DFT results

Calculations on V_Ba⁰ in Ba2BiO6Ta (C2/m) (in the barium-rich limit) with r2SCAN yield a formation energy without structural relaxation of 8.37 eV and a change in total magnetization of 0.0 μB.

Calculations on C2NiSr (Amm2) (T = 300 K) with r2SCAN yield a lattice thermal conductivity along the a axis within a single 100 nm grain of 6.6 W/m·K, a b-axis κph within one 100 nm crystallite of 11 W/m·K and an intragrain lattice thermal conductivity along c for a grain size of 100 nm of 11 W/m·K.

Calculations on Ba2PdAu3Al4 (P-4m2) with r2SCAN yield a Fermi-level density of states g(EF) in the presence of SOC of 0.54 per eV per atom.

Calculations on FeZn2Zr3 (Cmmm) with r2SCAN yield a zirconium 4d density of states at the Fermi energy per eV per zirconium atom of 0.77, an iron 3d density of states at the Fermi energy per eV per iron atom of 0.38 and a zinc 3d density of states at the Fermi energy per eV per zinc atom of 0.015.

Calculations on CsNaS3Si (P-1) with r²SCAN + spin-orbit coupling yield an energy separation of the spin-split valence bands of 0.00 meV, a valence-band spin-splitting strength αv of 0.00 eV Å, a conduction-electron spin splitting of 0.00 meV and a SOC-induced spin-splitting parameter α (conduction band) of 0.00 eV Å.

Calculations on Au5BiCa6 (Cmmm) with r2SCAN yield a ħω_p (intraband, unscreened) of 3.97 eV, a lowest principal unscreened plasma frequency of 3.37 eV, a lowest plasmon frequency of 11.22 eV, a plasmonic quality factor −ε1/ε2 at 633 nm of 0.76, a fraction of incident sunlight absorbed by an opaque specimen of 38 % and a VLT (10 nm film) of 41 %.

With r²SCAN+rVV10, we obtain for C24H26Cd2N4O10 (P-1) a stiffness matrix element C11 of 37.6 GPa, a stiffness matrix element C12 of 21.1 GPa, a stiffness matrix element C13 of 17.8 GPa, a stiffness matrix element C22 of 66.2 GPa, a stiffness matrix element C23 of 16.4 GPa and a stiffness matrix element C33 of 32.2 GPa.

With r²SCAN+rVV10, we obtain for La6P2Se3Si (C2/m) a ħω_p (intraband, unscreened) of 3.58 eV, a lowest principal unscreened plasma frequency of 3.41 eV, a lowest plasmon frequency of 12.27 eV, a fraction of incident sunlight absorbed by an opaque specimen of 67 %, a VLT (10 nm film) of 62 % and a width of the photon-energy range with hyperbolic dispersion of 0.00 eV.

With r²SCAN+rVV10 with HSE06 band edges, we obtain for a rhombohedral La4Ti3O12 (0001)/hexagonal MoS2 (0001) junction a valence band offset ΔEv (positive if lower in MoS2) of -0.665 eV and a conduction band offset ΔEc (positive if lower in MoS2) of 2.38 eV.

With r²SCAN+rVV10, we obtain for Cl6HgRuTl (C2) a Ru–Cl nearest-neighbor distance of 2.35 Å, a Hg–Cl nearest-neighbor distance of 2.64 Å and a Tl–Cl nearest-neighbor distance of 3.00 Å.

With r2SCAN, we obtain for Co2Ge2U (I4/mmm) a Fermi-level density of states g(EF) in the presence of SOC of 0.56 per eV per atom.

Calculations on the 99Ru Mössbauer parameters of Ni2RuY8 (C2/m) with r2SCAN yield a Ru isomer shift δ (vs. Ru metal) of 0.08 mm/s, a quadrupole coupling eQV_zz at the Ru site of -0.24 mm/s, a zz component of the Ru electric-field-gradient tensor in its principal axis system of -3.04 ×10²¹ V/m² and an asymmetry parameter of the electric field gradient at Ru of 0.86.

With r²SCAN+rVV10, we obtain for C23H28N2O5 (C2) a B/G ratio of 2.25, a longitudinal wave velocity of 3.53 km/s, a sound velocity vT (shear mode) of 1.86 km/s, an average sound speed v_avg of 2.08 km/s, a Debye temperature of 300 K and a κL,min of 0.94 W/m·K.

Calculations on Zr-site vanadium in N2O3Zr3 (Cmcm) with r²SCAN, against HSE06's band edges yield a donor level below the CBM of 2.13 eV, an acceptor CTL w.r.t. VBM of 2.51 eV and an ionisation energy of the defect's deepest level with respect to the closer band edge of 1.95 eV.

Calculations on RbKHF (R3m) with r2SCAN yield an electron DOS mass mde of 0.55 m₀, an effective density of states for electrons at T = 300 K of 1e+19 cm⁻³, an energy offset of the second conduction band from the first of 2.60 eV, a hole effective mass mp* of 5.5 m₀, a hole density-of-states effective mass of 13 m₀ and an effective DOS Nv (T = 300 K) of 1.2e+21 cm⁻³.

With r²SCAN+rVV10, we obtain for C5H8N2O3 (P21) a B/G ratio of 2.62, a longitudinal wave velocity of 4.27 km/s, a sound velocity vT (shear mode) of 2.15 km/s, an average sound speed v_avg of 2.41 km/s, a Debye temperature of 357 K and a κL,min of 1.2 W/m·K.

With HSE06 + spin-orbit coupling, we obtain for electron transport in Ca2MoO5 (C2) (remark: The electrons are so heavy that they may hop rather than move in bands, which the calculation assumes) a maximum PF/τ at 300 K of 9.8 ×10¹⁰ W/(m K² s), a maximum PF/τ at 600 K of 11 ×10¹⁰ W/(m K² s) and a maximum PF/τ at 900 K of 10 ×10¹⁰ W/(m K² s).

Calculations on Au4BaPt (Cmmm) (at 2 gigapascals) with PBEsol yield a lowest zone-centre optic mode frequency (negative when imaginary) of 50.55 cm⁻¹.

With r²SCAN+rVV10, we obtain for the (10-1) facet of ordered Hg0.5Zn0.5Te0.25Se0.75 (C2) an E_surf of 0.4 J m⁻².

With HSE06 + spin-orbit coupling, we obtain for GeS7Sb4 (P21/m) a thermoelectric power of the undoped crystal at 900 K of -475 uV/K.

With r²SCAN+rVV10, we obtain for C12H19N5O2 (P-1) an average Bader volume per C atom of 7.6 Å^3, an average Bader volume per H atom of 6.1 Å^3, an average Bader volume per O atom of 14.6 Å^3 and an average Bader volume per N atom of 11.6 Å^3.

Calculations on Ba2O6PrSb (R-3) with r2SCAN yield an energy spacing of the two uppermost valence bands of 0.03 eV.

Calculations on La2Au3Ge (Fmmm) with r2SCAN yield a zz component of the Ge electric-field-gradient tensor in its principal axis system of -2.59 ×10²¹ V/m², a Ge quadrupolar coupling constant CQ (absolute value) of 12.3 MHz and a Ge NQR frequency ν_NQR (highest line) of 2.04 MHz.

Calculations on Cs2Np3O12Rb (R-3m) with r2SCAN yield an electron effective mass in the ab plane of 37 m₀.